Calculated properties

## PbHfO3/Ba0.5Pb0.5Sn0.5Ti0.5O3 (substrate: PbHfO3(001))
a dielectric-dependent hybrid + spin-orbit coupling results
ΔE_v (PbHfO3 relative to Ba0.5Pb0.5Sn0.5Ti0.5O3): 0.656 eV
calculated band gap E_g of PbHfO3: 3.484 eV
calculated band gap E_g of Ba0.5Pb0.5Sn0.5Ti0.5O3: 4.046 eV

## PbTiO3/K0.5Ag0.5Ta0.75Sb0.25O3 on K0.5Ag0.5Ta0.75Sb0.25O3(001)
a dielectric-dependent hybrid + spin-orbit coupling results
ΔE_v (PbTiO3 relative to K0.5Ag0.5Ta0.75Sb0.25O3): 1.10 eV
calculated band gap E_g of PbTiO3: 2.44 eV
calculated band gap E_g of K0.5Ag0.5Ta0.75Sb0.25O3: 3.87 eV

## GaAs/Cd0.3125Zn0.6875S (substrate: GaAs(110))
HSE06 + spin-orbit coupling results
ΔE_v (GaAs relative to Cd0.3125Zn0.6875S): 1.45 eV
calculated band gap E_g of GaAs: 1.30 eV
calculated band gap E_g of Cd0.3125Zn0.6875S: 2.57 eV

## GaN/In0.125Ga0.875N on GaN(10−10)
HSE06 + spin-orbit coupling results
remark: this method failed a lab check: barrier for holes
ΔE_v (GaN relative to In0.125Ga0.875N): -0.146 eV

## In0.1875Al0.375Ga0.4375N/GaN (substrate: GaN(0001))
HSE06 + spin-orbit coupling results
remark: this method failed a lab check: barrier for holes
ΔE_v (In0.1875Al0.375Ga0.4375N relative to GaN): -0.075 eV

## MgS0.75Se0.125Te0.125/Al0.3125Ga0.6875As on Ge(110)
HSE06 + spin-orbit coupling results
ΔE_v (MgS0.75Se0.125Te0.125 relative to Al0.3125Ga0.6875As): -1.417 eV
calculated band gap E_g of MgS0.75Se0.125Te0.125: 3.278 eV
calculated band gap E_g of Al0.3125Ga0.6875As: 1.719 eV

## CaHfO3/LaGa0.25Sc0.75O3 on CaHfO3(001)
a dielectric-dependent hybrid + spin-orbit coupling results
ΔE_v (CaHfO3 relative to LaGa0.25Sc0.75O3): -0.438 eV
calculated band gap E_g of CaHfO3: 6.698 eV
calculated band gap E_g of LaGa0.25Sc0.75O3: 6.397 eV

## BiScO3/CaHf0.5Sn0.5O3 on YLuO3(001)
a dielectric-dependent hybrid + spin-orbit coupling results
ΔE_v (BiScO3 relative to CaHf0.5Sn0.5O3): 1.45 eV
calculated band gap E_g of BiScO3: 3.45 eV
calculated band gap E_g of CaHf0.5Sn0.5O3: 6.49 eV

## In0.25Al0.75As0.375P0.625/Ga0.5Al0.5As (substrate: In0.5625Al0.4375P(001))
HSE06 + spin-orbit coupling results
ΔE_v (In0.25Al0.75As0.375P0.625 relative to Ga0.5Al0.5As): -0.360 eV
calculated band gap E_g of In0.25Al0.75As0.375P0.625: 1.907 eV
calculated band gap E_g of Ga0.5Al0.5As: 1.890 eV

## KSb0.5Nb0.5O3/SrHf0.25Zr0.75O3 (substrate: PrScO3(001))
a dielectric-dependent hybrid + spin-orbit coupling results
ΔE_v (KSb0.5Nb0.5O3 relative to SrHf0.25Zr0.75O3): 0.200 eV
calculated band gap E_g of KSb0.5Nb0.5O3: 4.169 eV
calculated band gap E_g of SrHf0.25Zr0.75O3: 6.002 eV

## MgS0.9375Se0.0625/Al0.4375Ga0.5625As on Ge(110)
HSE06 + spin-orbit coupling results
ΔE_v (MgS0.9375Se0.0625 relative to Al0.4375Ga0.5625As): -2.405 eV
calculated band gap E_g of MgS0.9375Se0.0625: 4.342 eV
calculated band gap E_g of Al0.4375Ga0.5625As: 1.923 eV

## β-Ga0.5Al1.5O3/β-Al1.5In0.25Ga0.25O3 (substrate: β-Ga0.5Al1.5O3(010))
a dielectric-dependent hybrid + spin-orbit coupling results
remark: this method failed a lab check: barrier for holes
ΔE_v (β-Ga0.5Al1.5O3 relative to β-Al1.5In0.25Ga0.25O3): 0.062 eV

## Ge/Ga0.875Al0.125As (substrate: GaAs(110))
HSE06 + spin-orbit coupling results
ΔE_v (Ge relative to Ga0.875Al0.125As): 0.674 eV
calculated band gap E_g of Ge: 0.711 eV
calculated band gap E_g of Ga0.875Al0.125As: 1.441 eV

## K0.5Ag0.5Nb0.75Sb0.25O3/PbZrO3 (substrate: PrScO3(001))
a dielectric-dependent hybrid + spin-orbit coupling results
ΔE_v (K0.5Ag0.5Nb0.75Sb0.25O3 relative to PbZrO3): -0.756 eV
calculated band gap E_g of K0.5Ag0.5Nb0.75Sb0.25O3: 2.929 eV
calculated band gap E_g of PbZrO3: 3.365 eV

## Pb0.5Ca0.5TiO3/LaSc0.75Al0.25O3 (substrate: Pb0.5Ca0.5TiO3(001))
a dielectric-dependent hybrid + spin-orbit coupling results
ΔE_v (Pb0.5Ca0.5TiO3 relative to LaSc0.75Al0.25O3): 1.440 eV
calculated band gap E_g of Pb0.5Ca0.5TiO3: 2.221 eV
calculated band gap E_g of LaSc0.75Al0.25O3: 6.263 eV

## AgNbO3/CaSnO3 (substrate: AgNbO3(001))
a dielectric-dependent hybrid + spin-orbit coupling results
ΔE_v (AgNbO3 relative to CaSnO3): 1.55 eV
calculated band gap E_g of AgNbO3: 2.26 eV
calculated band gap E_g of CaSnO3: 5.10 eV